r2SCAN+U predicts that pyrochlore Mn2O7Tm2 has an elastic constant (C11) of 387 GPa, an elastic constant (C12) of 132 GPa and an elastic constant (C44) of 129 GPa.

r2SCAN gives Cu5Rh (R32) an elastic constant (C11) of 264 GPa, an elastic constant (C12) of 158 GPa, an elastic constant (C13) of 114 GPa, an elastic constant (C33) of 300 GPa, an elastic constant (C44) of 43.5 GPa and an elastic constant (C14) of -3.3 GPa.

r2SCAN predicts that Ag6O7Si2 (C2/m) (remark: elastically unstable) has an elastic constant (C11) of 133 GPa, an elastic constant (C12) of 70.0 GPa, an elastic constant (C13) of 76.0 GPa, an elastic constant (C22) of 118 GPa, an elastic constant (C23) of 72.8 GPa and an elastic constant (C33) of 96.4 GPa.

r2SCAN gives Ga3GeNiY (I4mm) an elastic constant (C11) of 159 GPa, an elastic constant (C12) of 46.6 GPa, an elastic constant (C13) of 71.2 GPa, an elastic constant (C33) of 140 GPa, an elastic constant (C44) of 44.9 GPa and an elastic constant (C66) of 45.8 GPa.